Computed values

When SrTaAsO6 (space group P312) is calculated with MACE-MPA-0 (machine-learned potential), the conventional cell volume is 126.8 Å³ and the number of atoms in the cell is 9.
We ran r2SCAN meta-GGA on SrAuZn₂Sn (space group Imm2) and found that its unit-cell volume (10 atoms) is 223.6 Å³.
We ran GGA-PBEsol on L10 CoPd and found that its unit cell volume (Z = 1) is 25.32 Å³ and its volume per atom is 12.66 Å³.
When Bi₂SbTe (space group R3̄m) is calculated with r2SCAN+rVV10, the cell volume V (hexagonal axes) is 388.1 Å³, the number of atoms in the cell is 12 and the volume per atom is 32.34 Å³.
When Ge₃AsP₂ (space group C2/m) is calculated with r2SCAN+rVV10, the unit cell volume is 533.8 Å³ and the number of formula units Z is 4.
We ran r2SCAN meta-GGA on RaSrBr₄ (space group R3̄m) and found that its unit cell volume (hexagonal axes) is 674.8 Å³ and its number of atoms in the cell is 18.
When Na₂InGaF₆ (space group R3) is calculated with r2SCAN meta-GGA, the unit cell volume (hexagonal axes, 30 atoms) is 445.2 Å³.
When BaNd2ZnS5 (space group I4/mcm) is calculated with r2SCAN meta-GGA, the volume of the conventional unit cell is 848.9 Å³ and the number of formula units Z is 4.
When MgCu₂GeTeSe₃ (space group Cm) is calculated with DFT-LDA, the cell volume (16 atoms) is 373.7 Å³ and the volume per atom is 23.36 Å³.
We ran r2SCAN meta-GGA on Hf₃PdSb₇ (space group P2₁/m) and found that its volume of the conventional unit cell (22 atoms) is 510.6 Å³.
We ran SG4 on RuCoAl₂ (space group Cmmm) and found that its volume of the conventional unit cell (Z = 2) is 98.40 Å³.
When Cu₂Al₂O₅ (space group P1̄) is calculated with r2SCAN meta-GGA, the cell volume is 707.8 Å³ and the number of formula units Z is 8.